Simulation summary

| crystal | symmetry | case | method | remark | result |
|---|---|---|---|---|---|
| orthorhombic ordered In0.2Al0.8Sb | Imm2, No. 44 | C incorporated on the Sb sublattice (C(Sb)), 4d site at (0, 0.3, 0.25), at the chemical potential limit giving the lowest defect formation energy | r2SCAN+rVV10 with HSE06 band edges | - | formation energy with Fermi level at valence band top (charge 0) 2.21 eV; formation energy with Fermi level at valence band top (charge -1) 2.24 eV |
| scheelite-type ScVO4 | I4_1/a, No. 88 | H in an interstitial position (H(i)), Δμ at the growth limit of lowest defect ΔH_f | r2SCAN with HSE06 band edges | - | formation energy with Fermi level at valence band top (charge +1) -1.74 eV; formation energy with Fermi level at valence band top (charge 0) 1.05 eV |
| orthorhombic MgSn2O3 | Pnma, No. 62 | vacancy on the Mg sublattice (V(Mg)), Δμ at the growth limit of lowest defect ΔH_f | r2SCAN with HSE06 band edges | - | formation energy with Fermi level at valence band top (charge 0) 2.73 eV; formation energy with Fermi level at valence band top (charge -1) 2.76 eV; formation energy with Fermi level at valence band top (charge -2) 2.91 eV |
| cubic ordered AlSb0.25As0.75 | P-43m, No. 215 | interstitial Sb (Sb(i)), Δμ at the growth limit of lowest defect ΔH_f | r2SCAN+rVV10 with HSE06 band edges | further charges may be stable | formation energy with Fermi level at valence band top (charge +3) 2.66 eV; formation energy with Fermi level at valence band top (charge +2) 2.92 eV; formation energy with Fermi level at valence band top (charge +1) 3.06 eV; formation energy with Fermi level at valence band top (charge 0) 4.19 eV; formation energy with Fermi level at valence band top (charge -1) 5.18 eV; formation energy with Fermi level at valence band top (charge -2) 7.44 eV |
| Ag2B2SeS3 | C2 | Be on B's site, in the growth that favours it most | r2SCAN with HSE06 band edges | - | formation energy with Fermi level at valence band top (charge 0) 0.70 eV; formation energy with Fermi level at valence band top (charge -1) 0.88 eV |
| trigonal MoSeS | P-3m1, No. 164 | F incorporated on the Se sublattice (F(Se)), Δμ at the growth limit of lowest defect ΔH_f | r2SCAN+rVV10 with HSE06 band edges | - | formation energy with Fermi level at valence band top (charge +1) 0.89 eV; formation energy with Fermi level at valence band top (charge 0) 1.35 eV; formation energy with Fermi level at valence band top (charge -1) 2.58 eV |
| 2H-MoSe2 | - | Br incorporated on the Se sublattice (Br(Se)), Δμ at the growth limit of lowest defect ΔH_f | r2SCAN+rVV10 with HSE06 band edges | - | formation energy with Fermi level at valence band top (charge +1) 0.41 eV; formation energy with Fermi level at valence band top (charge 0) 1.44 eV; formation energy with Fermi level at valence band top (charge -1) 2.75 eV |
| HgCdTeSe | R3m | Te vacancy, in the growth that favours it most | r2SCAN+rVV10 with HSE06 band edges | further charges may be stable | formation energy with Fermi level at valence band top (charge +2) 0.87 eV; formation energy with Fermi level at valence band top (charge 0) 1.03 eV |
| tetragonal Ga2TeS4 | I4/m, No. 87 | As incorporated on the S sublattice (As(S)), Δμ at the growth limit of lowest defect ΔH_f | r2SCAN+rVV10 with HSE06 band edges | - | formation energy with Fermi level at valence band top (charge +1) 1.92 eV; formation energy with Fermi level at valence band top (charge 0) 2.09 eV; formation energy with Fermi level at valence band top (charge -1) 2.70 eV |
| monoclinic ordered SiSe0.5S1.5 | Cm, No. 8 | P incorporated on the Si sublattice (P(Si)), Δμ at the growth limit of lowest defect ΔH_f | r2SCAN+rVV10 with HSE06 band edges | - | formation energy with Fermi level at valence band top (charge +1) -0.40 eV; formation energy with Fermi level at valence band top (charge 0) 1.32 eV; formation energy with Fermi level at valence band top (charge -1) 3.50 eV |
| monoclinic Ag2ZnIn2S5 | Cm, No. 8 | Sn incorporated on the In sublattice (Sn(In)), 2a site (0.6, 0, 0.61), most favorable growth conditions for the defect | r2SCAN with HSE06 band edges | further charges may be stable | formation energy with Fermi level at valence band top (charge +1) -0.42 eV; formation energy with Fermi level at valence band top (charge -1) 2.37 eV |
| monoclinic BiS2 | C2/m, No. 12 | Cl incorporated on the S sublattice (Cl(S)), 4i site, fractional coordinates 0.16, 0, 0.84, growth regime where this defect forms most readily | r2SCAN+rVV10 with HSE06 band edges | - | formation energy with Fermi level at valence band top (charge +1) -0.34 eV; formation energy with Fermi level at valence band top (charge 0) 1.29 eV; formation energy with Fermi level at valence band top (charge -1) 2.18 eV |
| triclinic Sb2S6O21 | P-1, No. 2 | H in an interstitial position (H(i)), Δμ at the growth limit of lowest defect ΔH_f | r2SCAN+rVV10 with HSE06 band edges | - | formation energy with Fermi level at valence band top (charge +1) -1.59 eV; formation energy with Fermi level at valence band top (charge 0) 1.95 eV; formation energy with Fermi level at valence band top (charge -1) 3.98 eV |
| GeSb4S7 | P21/m | Ge on Sb's site, site 2e at 0.85 0.25 0.45, in the growth that favours it most | r2SCAN+rVV10 with HSE06 band edges | further charges may be stable | formation energy with Fermi level at valence band top (charge +1) 0.91 eV; formation energy with Fermi level at valence band top (charge -1) 1.18 eV |
| monoclinic YScO2(O2) | Cm, No. 8 | vacancy on the Y sublattice (V(Y)), at the chemical potentials of the host's decomposition phases | r2SCAN with HSE06 band edges | - | formation energy with Fermi level at valence band top (charge +2) 2.40 eV |
| monoclinic Cu2SiSe3 | Cc, No. 9 | N incorporated on the Se sublattice (N(Se)), 4a site (0.39, 0.08, 0.14), most favorable growth conditions for the defect | r2SCAN with HSE06 band edges | - | formation energy with Fermi level at valence band top (charge 0) 2.50 eV; formation energy with Fermi level at valence band top (charge -1) 2.55 eV |